DFT results

MnFeCo2Pd6 [P21/m] was studied in DFT-HSE06 (remark: another spin order may be lower), where its net moment equals 13.98 μB/formula unit. Within DFT-r2SCAN, Pd4MnTi [#12] is found to have a magnetic moment of 0.00 μB per formula unit. Within r²SCANh, Li2ZnGeO4 [Pmn21] is found to have a magnetic moment per formula unit of 0.00 μB. Within r²SCAN+rVV10, CuB2C8N8 [#12] is found to have a net moment of 1.00 μB/formula unit. Within DFT-r2SCAN, TiCsTeSe [#9] (remark: another spin order may be lower) is found to have a total spin moment of 1.0 μB per formula unit. Ag4Pd3 [#166] was studied in DFT-r2SCAN, where its magnetic moment equals 0.00 μB per formula unit. Fe5Na2O8 [#1] was studied in DFT-r2SCAN, where its total magnetic moment equals 4.00 μB per formula unit. VFe2Si [#225] was studied in DFT-r2SCAN, where its magnetic moment per formula unit equals 0.00 μB. Within r²SCAN+U, Fe4ErBaO7 [#5] (remark: 4f moments left out) is found to have a magnetic moment of 0.00 μB/formula unit. Within optB86b-vdW+U, H2MnO2 [C2/m] is found to have a net magnetic moment of 0.00 μB per formula unit. Within DFT-r2SCAN, CaNaSb [#216] is found to have a total spin moment per formula unit of 0.00 μB. Within mBEEF, MoZrTi2S8 [#10] (remark: another spin order may be lower) is found to have a total spin moment of 1.95 μB/formula unit.